Simulation summary

DFT-r2SCAN gives spinel In2O4Zn (space group Fd-3m, no. 227) a magnetization M of 0.00 μ_B/atom.

DFT-r2SCAN predicts that Al6HfV (space group P4/mmm, no. 123) has a magnetization M of 0.01 μ_B/atom.

r²SCAN+rVV10 gives B2C6Ca (space group Fmm2, no. 42) a magnetization M of 0.00 μ_B/atom.

DFT-r2SCAN predicts that Ba5P3Zr2 (space group P-6m2, no. 187) (remark: the magnetic order is undecided) has a magnetization M of 0.06 μ_B/atom.

DFT-r2SCAN gives ordered Hf0.125Ti0.875 (space group P63/mmc, no. 194) (remark: the magnetic order is undecided) a magnetization M of 0.02 μ_B/atom.

DFT-r2SCAN predicts that Ni3RhZr4 (space group Pmm2, no. 25) has a magnetization M of 0.00 μ_B/atom.

DFT-r2SCAN gives Ge3N4 (space group P-43m, no. 215) a magnetization M of 0.00 μ_B/atom.

DFT-r2SCAN predicts that V3FePd12 (space group P4/mmm) has a magnetization M of 0.37 μ_B/atom.

DFT-r2SCAN predicts that Mn (space group I-43m, no. 217) has a magnetization M of 0.37 μ_B/atom.

DFT-r2SCAN gives NiPb2S5U (space group Cmc21, no. 36) a magnetization M of 0.00 μ_B/atom.

revPBE+D3 gives covellite CuS a magnetization M of 0.00 μ_B/atom.

N12 gives FePdPt2 (space group P4/mmm, no. 123) (uniaxial strain ∥ [110]: +1.5%) a magnetization M of 1.05 μ_B/atom.

r²SCAN+U gives Mg14NiCoO16 (space group Pmmm) a magnetization M of 0.00 μ_B/atom.

r²SCAN+U+rVV10 predicts that (NH4)2CrCl6 (space group Fm-3m) has a magnetization M of 0.12 μ_B/atom.

DFT-r2SCAN predicts that zircon-type AsO4Sc (space group I41/amd, no. 141) has a magnetization M of 0.00 μ_B/atom.

r²SCAN+rVV10 gives F6FeRb (space group R-3m, no. 166) a magnetization M of 0.38 μ_B/atom.

r²SCAN+U predicts that NiAsO2 (space group P1) has a magnetization M of 0.00 μ_B/atom.

DFT-r2SCAN gives PrSi2 (space group I41/amd, no. 141) (remark: 4f moments left out) a magnetization M of 0.00 μ_B/atom.

DFT-PBEsol gives BiSc3Te2 (space group Cmcm, no. 63) a magnetization M of 0.00 μ_B/atom.

DFT-r2SCAN gives La3Co2Ga3 (space group C2/m) a magnetization M of 0.00 μ_B/atom.

r²SCAN+rVV10 gives C2Cs2Pd (space group P-3m1, no. 164) a magnetization M of 0.00 μ_B/atom.

DFT-r2SCAN gives AgMnO8P2 (space group C2/m, no. 12) a magnetization M of 0.00 μ_B/atom.

DFT-r2SCAN gives Mg7Na5Sr6 (space group P-3m1, no. 164) a magnetization M of 0.00 μ_B/atom.

DFT-r2SCAN gives Fe2P-type Mn2P (space group P-62m, no. 189) (remark: the magnetic order is undecided) a magnetization M of 1.37 μ_B/atom.